First-principles data

Q: What does r2SCAN+SOC give for Fe₂Ta₃V (P4/mmm, tetragonal)?
A: The magnetocrystalline anisotropy coefficient is 9.52 MJ/m³ and the magnetocrystalline energy is 1.8 meV per magnetic atom.

Q: What does r2SCAN+SOC give for Ti2FeNiIr2Ga2 (P-4m2)?
A: The magnetocrystalline anisotropy coefficient is 1.47 MJ/m³.

Task: estimate the r2SCAN+SOC result for hohmannite (Fe2O(SO4)2·8H2O) (P-1).
Answer: magnetocrystalline anisotropy coefficient 0.028 MJ/m³ and magnetocrystalline energy 0.029 meV per magnetic atom

Task: estimate the r2SCAN+SOC result for Fe₃Mo₂Si (P6₃/mmc, hexagonal).
Answer: magnetocrystalline anisotropy coefficient -2.86 MJ/m³, magnetocrystalline energy -0.45 meV per magnetic atom and spin-only saturation magnetization μ₀M_s 1.13 T

Task: estimate the r2SCAN+SOC result for Co₈Nb₃Zn (R3m, rhombohedral).
Answer: magnetocrystalline anisotropy coefficient -0.054 MJ/m³, magnetocrystalline energy -0.0064 meV per magnetic atom and spin-only saturation magnetization μ₀M_s 0.95 T

Q: What does r2SCAN+SOC give for hexagonal Mn₂P?
A: The magnetocrystalline anisotropy coefficient is 0.20 MJ/m³, the magnetocrystalline energy is 0.023 meV per magnetic atom, the anisotropy field is 0.39 T, the magnetic hardness parameter is 0.39, the theoretical maximum energy product is 279 kJ/m³ and the spin-only saturation magnetization μ₀M_s is 1.28 T.

Task: estimate the r2SCAN+SOC result for Fe13Ir3 (Amm2).
Answer: magnetocrystalline anisotropy coefficient 2.96 MJ/m³, magnetocrystalline energy 0.28 meV per magnetic atom, anisotropy field 3.3 T, magnetic hardness parameter 0.86, theoretical maximum energy product 1006 kJ/m³ and spin-only saturation magnetization μ₀M_s 2.25 T

Task: estimate the r2SCAN+SOC result for TaMnB4 (P6/mmm).
Answer: magnetocrystalline anisotropy coefficient -1.71 MJ/m³, magnetocrystalline energy -0.55 meV per magnetic atom and spin-only saturation magnetization μ₀M_s 0.66 T

Q: What does r2SCAN+SOC give for GeHfMn (P6̄2m, hexagonal)?
A: The magnetocrystalline anisotropy coefficient is -3.13 MJ/m³, the magnetocrystalline energy is -0.97 meV per magnetic atom and the spin-only saturation magnetization μ₀M_s is 0.66 T.

Q: What does r2SCAN+SOC give for FrRb2PtO4 (Immm)?
A: The magnetocrystalline anisotropy coefficient is 14.5 MJ/m³ and the magnetocrystalline energy is 16 meV per magnetic atom.

Task: estimate the r2SCAN+SOC result for Mn6Ga2CN (Fm-3m).
Answer: magnetocrystalline anisotropy coefficient -0.39 MJ/m³ and magnetocrystalline energy -0.050 meV per magnetic atom

Q: What does r2SCAN+SOC give for MnMo₃ (Cmmm, orthorhombic)?
A: The magnetocrystalline anisotropy coefficient is 0.52 MJ/m³ and the magnetocrystalline energy is 0.20 meV per magnetic atom.